HgTe (F-43m), (210) surface; r2SCAN+rVV10; γ_surf 0.35 J m⁻²
YHfNi2 (Amm2), (111) surface, no spin; r²SCAN; γ_surf 1.39 J m⁻²
Ni3CuSn3 (Cm), (010) surface, 4.0 Å film; r²SCAN; γ_surf 1.10 J m⁻²
AlSiSe₃ (R-3), (0001) facet; r²SCAN; γ_surf 0.03 J m⁻²